NiAs-type MgSe [P63/mmc]; HSE06+BSE; real part of the complex refractive index at 589 nm with excitonic effects 2.769; vs measured: MgSe (phase not stated): refractive index = 2.48 (at 589 nm)
ScBiO3 [Cc], +1.5% uniaxial strain along [001]; HSE06+BSE; real part of the complex refractive index at 589 nm with excitonic effects 2.548
KAs4O6I [P6/mmm]; HSE06+BSE; real part of the complex refractive index at 589 nm with excitonic effects 2.251
BeAl2SiN4 [I-42m]; HSE06+BSE; real part of the complex refractive index at 589 nm with excitonic effects 2.186
MgGeN2 (magnesium germanium nitride) [R-3m], +1.5% biaxial strain in the (10-10) plane; HSE06+BSE; real part of the complex refractive index at 589 nm with excitonic effects 2.547
Pb2Zr3O8 [C2/m], +1% biaxial strain in the (010) plane; HSE06+BSE; real part of the complex refractive index at 589 nm with excitonic effects 2.291
Rb3RhH6 [Fm-3m]; HSE06+BSE; real part of the complex refractive index at 589 nm with excitonic effects 1.998
CsSrH2F [P4/mmm], +1% biaxial strain in the (001) plane; HSE06+BSE; real part of the complex refractive index at 589 nm with excitonic effects 1.931